Simulation summary

At the r²SCAN level, tetragonal Co₅Hf₄Sc (P4/mmm) shows a density of states at the Fermi energy of 0.36 per eV per atom. According to r²SCAN, cubic CN₇Ti₈ (Fm3̄m) has a density of states at the Fermi energy of 0.38 per eV per atom.